Rb2NiS2 (space group #71) | r2SCAN+rVV10 shifted to the HSE06 gap | na(589 nm) 2.53 | refractive index along the b axis at 589 nm 2.18 | index of refraction for c-polarized light (589 nm) 1.96